DFT results

HSE06 gives MgZnBe2S4 [I-4] a cell volume of 279.5 Å³, a number of atoms in the cell of 16 and a volume per atom of 17.47 Å³.